Computed values

According to r²SCAN, CdZnSi2Sb4 (space group I-4, tetragonal) has a net spin moment of 0.00 μB per atom. At the r2SCAN+rVV10 level, the Au (001)–N-terminated Ta2N (0001) interface shows a W_sep of 1.52 J/m^2, a work of adhesion (capped at twice the metal surface energy) of 1.52 J/m^2, an equilibrium contact angle of 85 degrees and a metal–substrate distance of 1.85 Å. At the r²SCAN level, HfZr3Mo8 (space group R3m) shows a real relative permittivity (n² − k²) at 633 nm of 0.94 and an imaginary permittivity ε″ at 633 nm of 41. According to HSE06+SOC, electrons in SiTeS (space group P21/c, monoclinic) has a S (600 K, doping 1e+18 cm⁻³) of -661 μV/K, a S (600 K, doping 1e+19 cm⁻³) of -462 μV/K, a S (600 K, doping 1e+20 cm⁻³) of -266 μV/K and a S (600 K, doping 1e+21 cm⁻³) of -91 μV/K. At the Boltzmann equation in PET-MAD, on a structure that the potential relaxed and DFT didn't level, La2Hf2O5S2 (space group I4/mmm, tetragonal) (temperature: 300) shows a relative coherence contribution to the lattice thermal conductivity at room temperature (BTE, machine-learned potential) of 3.06 %, a relative weight of the four-phonon channel in the scattering of phonons that carry heat, from MLIP-based Boltzmann transport at room temperature of 5.5 %, a κ-weighted median phonon MFP (MLIP, BTE, 300 K) of 51.7 nm, a lattice contribution to the a-axis thermal conductivity at room temperature (MLFF + BTE) of 10.31 W/(m·K), a MLIP-based phonon thermal conductivity in the b direction at room temperature from Boltzmann transport theory of 10.31 W/(m·K) and a lattice thermal conductivity along the c axis at room temperature (BTE, MLIP) of 4.15 W/(m·K). At the r2SCAN+rVV10 level, C12H16CdN2O10 (space group P-1) shows a hole effective mass mh* at 14° from [010] of 2.3 m_0 and a hole band mass in a direction inclined at 13° to [100] of 11 m_0. At the r2SCAN+rVV10 level, C8H4O8Pb2 (space group P-1, triclinic) shows an electron DOS mass mde of 2.4 m_0, a CB effective density of states at room temperature of 9.5e+19 cm⁻³, an E_CB2 − E_CB1 of 0.24 eV, a hole mass of 3.4 m_0, a mdh* of 5.4 m_0 and a valence band effective density of states Nv at room temperature of 3.2e+20 cm⁻³. According to r2SCAN+U fit to orders, rutile-type MnF2 has a magnon bandwidth W from a fit to the energies of magnetic configurations of 9 meV, a Curie–Weiss temperature ΘCW from exchange parameters fitted to magnetic orderings of -65 K, a spin-wave velocity vsw from exchange constants fitted to different magnetic orders of 2.6 km s⁻¹ and a mean-field T_N from exchange constants fitted to magnetic orderings of 77 K. As measured, it has a Curie-Weiss temperature of -82 K (body-centred tetragonal). According to r2SCAN+rVV10 shifted to the HSE06 gap, C24H28F10N2O6 (space group P-1, triclinic) has a photon energy at which the direct absorption coefficient reaches 1 μm⁻¹ of 4.96 eV, a theoretical absorption onset energy minus bandgap of 0.49 eV, a photon energy at which the direct absorption coefficient reaches 10 μm⁻¹ of 5.10 eV, a coefficient of direct absorption for 589 nm light of 0.00 per μm and a maximum theoretical PV efficiency for a 0.5-micrometer-thick absorber (direct absorption only) of 0.0 %. At the rVV10 level, ICl (space group Cmcm, orthorhombic) (remark: doubtful: it relaxed to a cell whose proportions differ from the given one's by over 8%; without LO-TO splitting) shows a highest-frequency Γ mode without LO–TO splitting of 236 cm-1. At the PET-OMat-S (machine-learned potential) level, NdPt2Zn3 (space group P6/mmm) shows a shear modulus (VRH average) of 44.70 GPa, a Young's modulus E in the Hill approximation of 118.0 GPa, a second-order elastic constant C11 of 161.2 GPa, a second-order elastic constant C12 of 72.90 GPa, a second-order elastic constant C13 of 78.31 GPa and a second-order elastic constant C33 of 214.1 GPa. At the r2SCAN shifted to the HSE06 gap level, AcBrF2 (space group Cmcm, orthorhombic) shows a refractive index na at 589 nm of 1.76, a refractive index for 589 nm light polarised parallel to the b-axis of 1.85 and a refractive index along the c axis at 589 nm of 1.72. At the r2SCAN+rVV10 level, the Re (0001)–TiSi-terminated Ti5Si3 (0001) interface shows a metal–substrate distance of 1.98 Å. According to DSH+SOC, Ba4Y3LuO10 (space group Cm, monoclinic) has a theoretical lowest direct band-gap energy E_dir of 5.569 eV. At the r2SCAN+SOC level, Zr4FeSi (space group P4/mcc, tetragonal) shows an orbital magnetic moment of zirconium with spins along c of -0.005 Bohr magnetons, an orbital magnetic moment of iron with spins along c of 0.040 Bohr magnetons and an orbital magnetic moment of iron with spins along the a axis of 0.037 Bohr magnetons. According to r2SCAN+rVV10, Cs2Rb2BeSb2 (space group R-3m, rhombohedral) has an effective hole mass parallel to the ab plane of 2.3 m_0 and an effective mass of holes in the c direction of 13 m_0. According to HSE, IrF4 (space group P212121) has a magnitude of the largest Ir magnetic moment within atomic spheres of 0.48 Bohr magnetons. According to r2SCAN+SOC, holes in SrCaMg2Sn2 (space group P3m1, trigonal) (remark: The undoped crystal's own electrons and holes change the coefficient by 10 μV/K or more up to 10²⁰ per cm³ at 300 K, up to 10²⁰ at 600 K and up to 10²⁰ at 900 K, and the second set's often at heavier doping and lower temperature too. Those values, of which some even have their sign reversed, hang on the overlap, and on giving electrons and holes the same relaxation time. r2SCAN can close a real gap. HSE06 gives these bands no gap) has a S (300 K, doping 1e+18 cm⁻³) of -26 μV/K, a S (300 K, doping 1e+19 cm⁻³) of -25 μV/K, a S (300 K, doping 1e+20 cm⁻³) of -21 μV/K and a S (300 K, doping 1e+21 cm⁻³) of 21 μV/K. At the r2SCAN+SOC level, As2SeS2 (space group P21/c, monoclinic) (remark: The undoped crystal's own electrons and holes change the coefficient by 10 μV/K or more up to 10¹⁸ per cm³ at 900 K, and the second set's often at heavier doping and lower temperature too. Those values hang on the gap, and on giving electrons and holes the same relaxation time. r2SCAN usually makes a gap too narrow. HSE06 gives these bands a gap of 1.80 eV) shows an intrinsic Seebeck coefficient at 600 K of -320 μV/K and an intrinsic Seebeck coefficient at 900 K of -291 μV/K. At the r²SCAN level, the (100) surface of Er2Fe2Si2C (space group C2/m) (ending in half a plane of C over Er) shows a WF of 3.08 eV. At the r²SCAN level, BaAu2In2 (space group I4/mmm, tetragonal) shows a spectral width of the hyperbolic regime of 0.00 eV and an average imaginary part of the interband relative permittivity (800–2500 nm) of 25. At the r2SCAN+rVV10 with HSE06 band edges level, substitutional P on the Si site in stannite Cu2CdSiTe4 (in the growth limit that most favours this defect) shows a formation energy for EF in the middle of the band gap of 1.83 eV. At the HSE level, a random alloy of AgGa0.233In0.767O2 (space group R-3m, rhombohedral) shows a theoretical band gap with SOC of 1.65 eV, a theoretical minimum of Ec(k) − Ev(k) over the k-points evaluated of 2.67 eV and a theoretical bowing parameter b of the energy gap of 0.30 eV. At the r2SCAN+rVV10 level, InHS (space group C2/m, monoclinic) shows a CBM effective mass of 0.35 m_0. At the r²SCAN level, Ba3GeO5 (space group R3m, rhombohedral) shows a number of electrons in occupied 2p states per O atom of 5.3 and a band center ε_2p − E_VBM of occupied O states of -1.96 eV. According to RPBE, LiY2Rh2 (space group P4/mbm) (remark: −0.54 eV on another face) has an adsorption energy of atomic nitrogen at the GGA-RPBE level of -0.76 eV. At the GGA-PBEsol level, IrSi2 (space group Fm-3m, cubic) shows an electron-phonon coupling constant λ of 0.723 and an electron MFP at room temperature of 6.023 nm. According to WC, NbCu2 (space group P6/mmm, hexagonal) has a lowest optical-branch frequency at the BZ center (negative for an imaginary mode) of 105.2 cm-1. At the r²SCAN level, Nb6WMn (space group I4/mmm) shows a Mn-projected spin moment magnitude from a calculation with spin-orbit coupling of 3.01 Bohr magnetons. At the r2SCAN and r2SCAN+rVV10 level, SnS (space group Cmc21) shows a total (electronic + ionic) dielectric constant of 28.8. As measured, SnS (orthorhombic, distorted NaCl, Pnma) has a static permittivity of 32. At the r²SCAN level, GaBF4 (space group I-42m, tetragonal) shows a CBM effective mass of 0.92 m_0. According to r2SCAN+U, the (0 0 1) face of CuMg2V2O8 (space group P21/c, monoclinic) has a surface energy per unit area of 0.97 J/m^2.